We ran r²SCAN on CuZn2AlS4 in Pmn2_1, no. 31 and found that its conventional cell volume (16 atoms) is 303.8 Å³. We ran PBE on InBPSb in Pmm2, no. 25 and found that its cell volume V is 88.27 Å³, its number of atoms in the cell is 4 and its volume per atom is 22.07 Å³. We ran PBEsol on Al2SbAs in R3m and found that its unit-cell volume (hexagonal axes) is 625.2 Å³ and its number of atoms in the cell is 24. We ran HSE06 on SrBi2O6 in P-31m, no. 162 and found that its unit cell volume is 143.4 Å³ and its number of formula units Z is 1. When strontium orthogermanate (Sr2GeO4) in I4/mmm, no. 139 is calculated with PBEsol, the unit-cell volume (Z = 2) is 181.0 Å³. When Zr3Co3SnBi2 in I-4m2, no. 119 is calculated with r²SCAN, the cell volume V is 352.4 Å³, the number of formula units Z is 2 and the volume per atom is 19.58 Å³. When Ba4Ir3O10 in Cmce is calculated with r²SCAN, the conventional cell volume (Z = 4) is 1016 Å³. We ran PBEsol on TaNb3Ru2Si4 in Cm, no. 8 and found that its unit cell volume is 295.7 Å³ and its number of formula units Z is 2. We ran SevenNet-0 (machine-learned potential) on Ga2AlN3 in I-4m2, no. 119 and found that its cell volume (12 atoms) is 136.2 Å³ and its volume per atom is 11.35 Å³. When rocksalt thorium monocarbide is calculated with r²SCAN, the unit cell volume (8 atoms) is 154.5 Å³ and the volume per atom is 19.31 Å³. We ran SevenNet-0 (machine-learned potential) on HfTiO4 in C2/m and found that its cell volume V is 314.2 Å³ and its number of atoms in the cell is 24. We ran r2SCAN+rVV10 on Mn3Cr2S6 in C2/m, no. 12 and found that its unit-cell volume (22 atoms) is 378.2 Å³. We ran r²SCAN on Ba2Pt2In in C2/c, no. 15 and found that its unit cell volume (20 atoms) is 552.4 Å³. We ran LDA on Pb2HfSnO6 in C2/m, no. 12 and found that its volume of the conventional unit cell (Z = 2) is 264.6 Å³. We ran PBEsol on Ta2Zr2S6TeSe in Cm and found that its unit cell volume is 522.5 Å³ and its number of atoms in the cell is 24. We ran PBEsol on ScTi5NbN7 in R-3m, no. 166 and found that its cell volume V (hexagonal axes, 84 atoms) is 812.3 Å³. When CsCl-type RuZr is calculated with PET-OMAD-S (machine-learned potential), the conventional cell volume is 33.68 Å³ and the number of atoms in the cell is 2. When ordered Cs0.5K0.5GeAs in P3m1, no. 156 is calculated with PBEsol, the unit cell volume (6 atoms) is 171.4 Å³. When RhPSe in P2_13, no. 198 is calculated with r²SCAN, the cell volume V (12 atoms) is 197.6 Å³. When Cd2Hg5S7 in R3m, no. 160 is calculated with WC, the unit-cell volume (hexagonal axes) is 1081 Å³ and the number of atoms in the cell is 42. When Hf2Zr3Ti5Zn10 in I4mm, no. 107 is calculated with PET-OMat-S (machine-learned potential), the volume of the conventional unit cell is 680.3 Å³ and the number of formula units Z is 2. We ran SevenNet-0 (machine-learned potential) on NaF2H in R-3m, no. 166 and found that its unit cell volume (hexagonal axes, Z = 3) is 147.9 Å³. We ran PBE+D3 on HgZn3S2Se2 in P3m1 and found that its volume of the unit cell is 179.9 Å³ and its number of formula units Z is 1. When NaInCl4 in R-3m is calculated with PBEsol, the volume of the conventional unit cell (hexagonal axes) is 425.6 Å³ and the number of formula units Z is 3. When aluminum monoxide (AlO) in I4/mmm, no. 139 is calculated with SevenNet-l3i5 (machine-learned potential), the cell volume V (Z = 4) is 107.4 Å³ and the volume per atom is 13.43 Å³. When Ga2TeSe in P6_3mc, no. 186 is calculated with HSE06+D3, the unit cell volume is 223.7 Å³ and the number of formula units Z is 2. When magnesium zirconate (MgZrO3) in R-3, no. 148 is calculated with r2SCANh, the cell volume V (hexagonal axes, 30 atoms) is 345.9 Å³ and the volume per atom is 11.53 Å³. When hexagonal rhenium diboride in P6_3/mmc, no. 194 is calculated with r²SCAN, the cell volume is 54.42 Å³ and the number of atoms in the cell is 6. We ran PBE on AcSe in Fm-3m and found that its unit cell volume is 252.0 Å³ and its number of formula units Z is 4. We ran PBEsol on MgInSnBi in P4mm, no. 99 and found that its cell volume V is 104.4 Å³ and its number of formula units Z is 1. When KTaO3 in Amm2 is calculated with r²SCAN, the conventional cell volume (10 atoms) is 127.1 Å³ and the volume per atom is 12.71 Å³. We ran r2SCAN+rVV10 on BaSi5 in Imma, no. 74 and found that its unit cell volume is 495.6 Å³ and its number of atoms in the cell is 24.